DFT results

crystal	space group	functional	median energy of the optical transitions [eV]
Sn3HfS3Se5	P3m1	rev-vdW-DF2	3.803